Calculated properties

DFT-r2SCAN run on EuCr₂B₆ [Immm] finished: atomic volume = 9.3 Å³ per atom
r2SCAN+rVV10 with HSE06 band edges run on B (011̄2) on GeAsSe (001) finished: valence band step from GeAsSe to B = 0.39 eV, conduction band step from GeAsSe to B = 0.17 eV
r2SCAN+rVV10 run on NaAlTeS [Cc] finished: S NQCC (absolute value) = 10.1 MHz, frequency of the uppermost S NQR line = 5.68 MHz
DFT-r2SCAN run on Ag₂ZnSiO₄ [I4̄] finished: Pugh ratio (K/G) = 7.86, P-wave velocity V_P = 4.79 km s⁻¹, transverse sound velocity = 1.58 km s⁻¹, mean sound velocity v_m = 1.80 km s⁻¹, θ_Debye = 228 K, glass limit of κ_lat = 0.80 W/m·K
DFT-PBEsol run on B3 MgSe, Nb at the Mg position, 1 out of 27 (remark: doubtful: the moment doesn't fit the electron count, so bands are partly filled on this k-mesh) finished: total magnetization of the cell = 2.75 μB, highest spin magnetic moment among all atomic sites = 1.645 μB
r2SCAN+U run on CoIn₂O₄ [Fd3̄m] finished: Pugh ratio (K/G) = 2.59, P-wave velocity V_P = 6.04 km s⁻¹, transverse sound velocity = 3.05 km s⁻¹, mean sound velocity v_m = 3.42 km s⁻¹, θ_Debye = 435 K, glass limit of κ_lat = 1.2 W/m·K
DFT-r2SCAN run on Sc₂NbN₃ [P3̄m1] finished: crystal density = 5.64 g/cm^3, energy relative to the most stable decomposition products = 80 meV per atom, cohesive energy = 6.70 eV per atom, DOS(E_F) = 0.21 per eV per atom
DFT-r2SCAN run on AgPd₂Te₂ [C2/m] finished: per-atom electron population of the occupied Te(5p) states = 4.2, band center ε_5p − E_F of occupied Te states = -3.69 eV
r2SCAN+rVV10 run on ZnGa₂Te₂Se₂ [P1] finished: effective mass of electrons = 0.20 m_e
DFT-r2SCAN run on Tl₃MnSb₂S₆ [P1̄] finished: per-atom electron population of the occupied Tl(6s) states = 1.8, centroid of the occupied Tl 6s PDOS (E_VBM = 0) = -4.75 eV, per-atom electron population of the occupied Tl(6p) states = 1.0, per-atom electron population of the occupied Mn(3d) states = 5.2, centroid of the occupied Mn 3d PDOS (E_VBM = 0) = -3.28 eV, per-atom electron population of the occupied Sb(5s) states = 1.8
DFT-r2SCAN run on Sr₂Au₄Sn₃Sb [P4̄m2] finished: spectral position of the reflectivity minimum = 460 nm, R_min at the reflectivity dip = 46 %
DFT-r2SCAN run on Ga₂NP [R3m], ε_biax = -1.5% in the (0001) plane finished: E_strain = 5.605 meV per atom, mean in-plane stress σ_∥ (positive = tensile) = -3.862 GPa
DFT-r2SCAN run on CoNiGe₂Si₂ [R3̄m] finished: density of states within about 0.2 eV of the Fermi energy = 0.180 states/eV per atom
rVV10 run on C₂N₂O₆S₂ [C2/c], external pressure of 4.5 GPa (remark: doubtful: the cell isn't fully relaxed) finished: hole effective mass m_h* harmonically averaged over directions = 5.183 m_e
DFT-r2SCAN run on ordered Y₂AgGa₀.₅Al₀.₅ [R3̄m], (112̄0) facet, outermost layer Y₄Ag₂GaAl, subsurface Y₄Ag₂GaAl finished: work function φ = 3.56 eV
DFT-r2SCAN run on MgZn₂O₃ [Imm2] finished: crystal density = 4.76 g/cm^3, energy relative to the most stable decomposition products = 47 meV per atom, cohesive energy = 4.23 eV per atom